compound, space group, method, lowest optical phonon at the zone centre (negative if imaginary) [cm⁻¹]
LiAg4I5, R-3m, PBEsol, 22.73